Simulation summary

TiSnBa2O6 [Amm2, #38] by DFT-PBEsol -> conventional cell volume (20 atoms) 271.4 Å³
In2RhLa [Cmcm, #63] by DFT-PBEsol -> conventional cell volume 359.5 Å³, number of formula units Z 4
Zn4Au4InMgBa2 [C2/m, #12] by DFT-r2SCAN -> conventional cell volume (24 atoms) 547.0 Å³
copper(I) orthovanadate [I-42m, #121] by DFT-PBEsol -> conventional cell volume (Z = 2) 180.8 Å³
rock-salt lanthanum monosulphide by MACE-MPA-0 (a learned potential that was trained on PBE), at its own relaxed structure and not DFT's -> conventional cell volume (8 atoms) 203.0 Å³, volume per atom 25.38 Å³
magnesium selenite [P2_1/m, #11] by r2SCAN+rVV10 -> conventional cell volume (Z = 2) 115.1 Å³, volume per atom 11.51 Å³
Ga8Pd3Tb3 [Imm2, #44] by DFT-r2SCAN -> conventional cell volume 507.6 Å³, number of formula units Z 2
carbon dioxide [Fm-3m, #225] by rev-vdW-DF2 -> conventional cell volume 89.93 Å³, number of formula units Z 4, volume per atom 7.494 Å³
TaRb2FrO4 [I-42m, #121] by DFT-r2SCAN -> conventional cell volume 382.4 Å³, number of atoms in the cell 16
BaRh2PbBi [I4mm] by DFT-r2SCAN -> conventional cell volume 262.4 Å³, number of atoms in the cell 10
CsTi4S8 [R-3m] by DFT-r2SCAN -> conventional cell volume (hexagonal axes, Z = 3) 1065 Å³
trigonal BaSi2 [P-3m1] by WC -> conventional cell volume 74.71 Å³, number of atoms in the cell 3
C8H4P2 [P21/c] by HSE06+D3 -> conventional cell volume 423.1 Å³, number of atoms in the cell 28, volume per atom 15.11 Å³
TiTb2B6 [P6/mmm, #191] by DFT-PBE -> conventional cell volume 98.10 Å³, number of formula units Z 1
zinc tellurite [Pbca, #61] by DFT-r2SCAN -> conventional cell volume 576.0 Å³, number of formula units Z 8
Zn2CaAs2 [P-3m1, #164] by DFT-r2SCAN -> conventional cell volume (Z = 1) 104.0 Å³